Simulation summary

Al0.5Ga0.5As/Al0.0625Ga0.9375As on GaAs(001) | HSE06 + spin-orbit coupling | conduction-band edge of Al0.0625Ga0.9375As above that of Al0.5Ga0.5As -0.329 eV | valence-band edge of Al0.5Ga0.5As above that of Al0.0625Ga0.9375As -0.253 eV | calculated Eg(Al0.5Ga0.5As) 1.956 eV | calculated Eg(Al0.0625Ga0.9375As) 1.373 eV
InAs0.0625P0.9375/In0.75Ga0.25P on InP(001) | HSE06 + spin-orbit coupling | conduction-band edge of In0.75Ga0.25P above that of InAs0.0625P0.9375 0.071 eV | valence-band edge of InAs0.0625P0.9375 above that of In0.75Ga0.25P -0.043 eV | calculated Eg(InAs0.0625P0.9375) 1.309 eV | calculated Eg(In0.75Ga0.25P) 1.337 eV